DFT results

With r²SCAN, we obtain for CaPd2Ga in P63/mmc (remark: metallic, and in good metals electrons carry most of the heat) a bulk over shear modulus of 2.06, a longitudinal sound speed of 3.95 km/s, a transverse sound speed of 2.15 km/s, a mean sound speed of 2.39 km/s, a Debye temperature of 266 K and a minimum lattice thermal conductivity of 0.64 W/(m K).
Calculations on rhombohedral FePt4 in R-3m with r²SCAN (remark: metallic, and in good metals electrons carry most of the heat) yield a bulk over shear modulus of 3.37, a longitudinal sound speed of 4.29 km/s, a transverse sound speed of 1.98 km/s, a mean sound speed of 2.23 km/s, a Debye temperature of 270 K and a minimum lattice thermal conductivity of 0.76 W/(m K).
With r2SCAN+U, we obtain for orthorhombic Ba3FeO5 in Pnma a bulk over shear modulus of 2.27, a longitudinal sound speed of 4.27 km/s, a transverse sound speed of 2.25 km/s, a mean sound speed of 2.52 km/s, a Debye temperature of 288 K and a minimum lattice thermal conductivity of 0.72 W/(m K).
With r2SCAN+rVV10, we obtain for tetragonal CsAgBr2 in P4/nmm a bulk over shear modulus of 3.72, a longitudinal sound speed of 2.36 km/s, a transverse sound speed of 1.05 km/s, a mean sound speed of 1.19 km/s, a Debye temperature of 108 K and a minimum lattice thermal conductivity of 0.23 W/(m K).
With r²SCAN, we obtain for monoclinic Fe7Co in P2/m (remark: metallic, and in good metals electrons carry most of the heat) a bulk over shear modulus of 2.56, a longitudinal sound speed of 5.88 km/s, a transverse sound speed of 2.98 km/s, a mean sound speed of 3.34 km/s, a Debye temperature of 439 K and a minimum lattice thermal conductivity of 1.3 W/(m K).
Calculations on monoclinic Mg4PtSn in C2/c with r²SCAN (remark: metallic, and in good metals electrons carry most of the heat) yield a bulk over shear modulus of 2.59, a longitudinal sound speed of 3.36 km/s, a transverse sound speed of 1.70 km/s, a mean sound speed of 1.90 km/s, a Debye temperature of 202 K and a minimum lattice thermal conductivity of 0.48 W/(m K).
With r²SCAN, we obtain for cubic HfZrRuIr in F-43m (remark: metallic, and in good metals electrons carry most of the heat) a bulk over shear modulus of 3.34, a longitudinal sound speed of 4.52 km/s, a transverse sound speed of 2.09 km/s, a mean sound speed of 2.36 km/s, a Debye temperature of 271 K and a minimum lattice thermal conductivity of 0.72 W/(m K).
With r²SCAN, we obtain for tetragonal MnNi5P in P4/mmm (remark: metallic, and in good metals electrons carry most of the heat) a bulk over shear modulus of 2.19, a longitudinal sound speed of 6.27 km/s, a transverse sound speed of 3.34 km/s, a mean sound speed of 3.73 km/s, a Debye temperature of 494 K and a minimum lattice thermal conductivity of 1.4 W/(m K).
With r2SCAN+rVV10, we obtain for trigonal Sr3Mn2Cu2Sb4 in P-3m1 a bulk over shear modulus of 1.52, a longitudinal sound speed of 4.16 km/s, a transverse sound speed of 2.46 km/s, a mean sound speed of 2.72 km/s, a Debye temperature of 272 K and a minimum lattice thermal conductivity of 0.57 W/(m K).
With r²SCAN, we obtain for shannonite (dilead oxide carbonate) a bulk over shear modulus of 1.41, a longitudinal sound speed of 2.45 km/s, a transverse sound speed of 1.48 km/s, a mean sound speed of 1.64 km/s, a Debye temperature of 193 K and a minimum lattice thermal conductivity of 0.47 W/(m K).
With r²SCAN, we obtain for Ti4CuZn3 in P4/mmm (remark: metallic, and in good metals electrons carry most of the heat) a bulk over shear modulus of 1.87, a longitudinal sound speed of 5.75 km/s, a transverse sound speed of 3.22 km/s, a mean sound speed of 3.58 km/s, a Debye temperature of 431 K and a minimum lattice thermal conductivity of 1.1 W/(m K).
With r²SCAN, we obtain for cubic Ni6Zn2B in Fm-3m (remark: metallic, and in good metals electrons carry most of the heat) a bulk over shear modulus of 3.07, a longitudinal sound speed of 5.75 km/s, a transverse sound speed of 2.74 km/s, a mean sound speed of 3.08 km/s, a Debye temperature of 417 K and a minimum lattice thermal conductivity of 1.3 W/(m K).
With r2SCAN+rVV10, we obtain for demicheleite-(I) (bismuth thioiodide) a bulk over shear modulus of 1.92, a longitudinal sound speed of 2.38 km/s, a transverse sound speed of 1.32 km/s, a mean sound speed of 1.47 km/s, a Debye temperature of 139 K and a minimum lattice thermal conductivity of 0.28 W/(m K).
Calculations on inverse Heusler Mn2NiGa in F-43m with r²SCAN (remark: metallic, and in good metals electrons carry most of the heat) yield a bulk over shear modulus of 3.43, a longitudinal sound speed of 4.69 km/s, a transverse sound speed of 2.15 km/s, a mean sound speed of 2.42 km/s, a Debye temperature of 307 K and a minimum lattice thermal conductivity of 0.91 W/(m K).
With r²SCAN, we obtain for Hf3Ti4Sn2 in C2/m (remark: metallic, and in good metals electrons carry most of the heat) a bulk over shear modulus of 2.00, a longitudinal sound speed of 4.57 km/s, a transverse sound speed of 2.50 km/s, a mean sound speed of 2.79 km/s, a Debye temperature of 307 K and a minimum lattice thermal conductivity of 0.73 W/(m K).
With r²SCAN, we obtain for Nb8Co in I4/mmm (remark: metallic, and in good metals electrons carry most of the heat) a bulk over shear modulus of 3.73, a longitudinal sound speed of 5.29 km/s, a transverse sound speed of 2.35 km/s, a mean sound speed of 2.65 km/s, a Debye temperature of 306 K and a minimum lattice thermal conductivity of 0.83 W/(m K).
Calculations on gudmundite (FeSbS) with r²SCAN yield a bulk over shear modulus of 1.22, a longitudinal sound speed of 6.17 km/s, a transverse sound speed of 3.86 km/s, a mean sound speed of 4.25 km/s, a Debye temperature of 497 K and a minimum lattice thermal conductivity of 1.2 W/(m K).
Calculations on monoclinic Ni2Pt3Zn4 in C2/m with r²SCAN (remark: metallic, and in good metals electrons carry most of the heat) yield a bulk over shear modulus of 3.55, a longitudinal sound speed of 4.38 km/s, a transverse sound speed of 1.98 km/s, a mean sound speed of 2.23 km/s, a Debye temperature of 280 K and a minimum lattice thermal conductivity of 0.82 W/(m K).
Calculations on rhombohedral Ti3V3Pt2 in R32 with r²SCAN (remark: metallic, and in good metals electrons carry most of the heat) yield a bulk over shear modulus of 1.92, a longitudinal sound speed of 5.68 km/s, a transverse sound speed of 3.15 km/s, a mean sound speed of 3.51 km/s, a Debye temperature of 426 K and a minimum lattice thermal conductivity of 1.1 W/(m K).
Calculations on HfZn11Al in C2/m with r²SCAN (remark: metallic, and in good metals electrons carry most of the heat) yield a bulk over shear modulus of 1.70, a longitudinal sound speed of 4.86 km/s, a transverse sound speed of 2.79 km/s, a mean sound speed of 3.10 km/s, a Debye temperature of 377 K and a minimum lattice thermal conductivity of 0.97 W/(m K).
Calculations on tetragonal Ag3Au4Sn in I4/mmm with r²SCAN (remark: metallic, and in good metals electrons carry most of the heat) yield a bulk over shear modulus of 6.34, a longitudinal sound speed of 3.14 km/s, a transverse sound speed of 1.14 km/s, a mean sound speed of 1.29 km/s, a Debye temperature of 146 K and a minimum lattice thermal conductivity of 0.44 W/(m K).
Calculations on triclinic Ag2Te2Se in P-1 with r2SCAN+rVV10 (remark: metallic, and in good metals electrons carry most of the heat) yield a bulk over shear modulus of 2.55, a longitudinal sound speed of 2.71 km/s, a transverse sound speed of 1.38 km/s, a mean sound speed of 1.54 km/s, a Debye temperature of 155 K and a minimum lattice thermal conductivity of 0.35 W/(m K).
With r²SCAN, we obtain for tetragonal VCoRu2 in P4/mmm (remark: metallic, and in good metals electrons carry most of the heat) a bulk over shear modulus of 2.02, a longitudinal sound speed of 6.52 km/s, a transverse sound speed of 3.56 km/s, a mean sound speed of 3.97 km/s, a Debye temperature of 508 K and a minimum lattice thermal conductivity of 1.4 W/(m K).
Calculations on monoclinic SrCaRu in C2/m with r2SCAN+rVV10 (remark: metallic, and in good metals electrons carry most of the heat) yield a bulk over shear modulus of 2.02, a longitudinal sound speed of 3.46 km/s, a transverse sound speed of 1.89 km/s, a mean sound speed of 2.11 km/s, a Debye temperature of 195 K and a minimum lattice thermal conductivity of 0.39 W/(m K).